Computed values

r²SCAN predicts that strontium zinc indium germanide (Sr2Zn4In3Ge) (P-4m2) has an average volume of strontium atoms by Bader partitioning of 20.4 Å³, an average volume of zinc atoms by Bader partitioning of 20.5 Å³, an average volume of indium atoms by Bader partitioning of 27.5 Å³ and an average volume of germanium atoms by Bader partitioning of 26.1 Å³.
r²SCAN predicts that the Ti-Mo compound TiMo (Amm2) has an average volume of titanium atoms by Bader partitioning of 11.6 Å³ and an average volume of molybdenum atoms by Bader partitioning of 20.2 Å³.
r²SCAN gives CaO6TeTi (P312) an average volume of calcium atoms by Bader partitioning of 12.4 Å³, an average volume of titanium atoms by Bader partitioning of 6.8 Å³, an average volume of tellurium atoms by Bader partitioning of 8.4 Å³ and an average volume of oxygen atoms by Bader partitioning of 14.6 Å³.
r²SCAN predicts that Ce2LiO2S2 (C2/m) has an average volume of lithium atoms by Bader partitioning of 3.3 Å³, an average volume of cerium atoms by Bader partitioning of 17.6 Å³, an average volume of oxygen atoms by Bader partitioning of 13.0 Å³ and an average volume of sulfur atoms by Bader partitioning of 27.8 Å³.
r²SCAN gives lanthanum palladium zinc phosphide (La2Pd4ZnP3) (P-4m2) an average volume of lanthanum atoms by Bader partitioning of 20.7 Å³, an average volume of palladium atoms by Bader partitioning of 18.0 Å³, an average volume of zinc atoms by Bader partitioning of 13.4 Å³ and an average volume of phosphorus atoms by Bader partitioning of 18.0 Å³.
r²SCAN gives Ba3GaAlGe2 (Imm2) an average volume of barium atoms by Bader partitioning of 31.2 Å³, an average volume of gallium atoms by Bader partitioning of 28.6 Å³, an average volume of aluminum atoms by Bader partitioning of 18.3 Å³ and an average volume of germanium atoms by Bader partitioning of 40.4 Å³.
r²SCAN predicts that gadolinium palladium gold silicide (GdPdAuSi2) (I-4m2) has an average volume of gadolinium atoms by Bader partitioning of 17.3 Å³, an average volume of palladium atoms by Bader partitioning of 18.7 Å³, an average volume of gold atoms by Bader partitioning of 21.6 Å³ and an average volume of silicon atoms by Bader partitioning of 15.7 Å³.
r²SCAN+rVV10 predicts that Hg5Se4S (R3m) has an average volume of mercury atoms by Bader partitioning of 26.9 Å³, an average volume of selenium atoms by Bader partitioning of 30.4 Å³ and an average volume of sulfur atoms by Bader partitioning of 27.1 Å³.
r²SCAN+rVV10 gives Sr8P5H (I-4) an average volume of strontium atoms by Bader partitioning of 20.7 Å³, an average volume of phosphorus atoms by Bader partitioning of 40.1 Å³ and an average volume of hydrogen atoms by Bader partitioning of 22.1 Å³.
r²SCAN+rVV10 predicts that Hg2SeAt (C2) has an average volume of mercury atoms by Bader partitioning of 28.1 Å³, an average volume of selenium atoms by Bader partitioning of 29.8 Å³ and an average volume of astatine atoms by Bader partitioning of 48.0 Å³.
r²SCAN+U predicts that Br4Cs2O2Pu (P21/c) has an average volume of cesium atoms by Bader partitioning of 39.3 Å³, an average volume of plutonium atoms by Bader partitioning of 16.5 Å³, an average volume of oxygen atoms by Bader partitioning of 17.9 Å³ and an average volume of bromine atoms by Bader partitioning of 42.4 Å³.
r²SCAN+rVV10 gives gadolinium cobalt iodide (Gd4CoI5) (P-1) an average volume of gadolinium atoms by Bader partitioning of 20.3 Å³, an average volume of cobalt atoms by Bader partitioning of 29.0 Å³ and an average volume of iodine atoms by Bader partitioning of 45.2 Å³.